Calculations on the point defect Si_N in Sr2OCN2 [R-3m] (growth conditions giving the lowest defect formation energy) with r2SCAN with HSE06 band edges yield a formation energy (charge 0, Fermi level at VBM) of 4.77 eV and a formation energy (charge -1, Fermi level at VBM) of 7.38 eV.

Calculations on a CdSnP2(100)/InGaP2(001) [zincblende (100)] stack, fit 4 with r2SCAN+rVV10 yield a smallest atom-to-atom distance between the two slabs of 2.32 Å.

With DFT-PBEsol, we obtain for the point defect S_N in ZnCa3N [Pm-3m] (sublattice concentration 1/8) a N(E) within ~0.4 eV of EF of 0.668 states/eV per atom.

With r2SCAN, against HSE06's band edges, we obtain for the point defect Ru_Ta in Ta6BaO16 [Amm2] an EC − ED of 2.93 eV, an acceptor CTL w.r.t. VBM of 1.81 eV and an ionisation energy of the defect's deepest level with respect to the closer band edge of 1.81 eV.